| crystal | symmetry | functional | unit cell volume [Å³] | number of atoms in the cell |
|---|---|---|---|---|
| ordered HgSi0.75Ge0.25Se | Cm | LDA | 518.5 | 24 |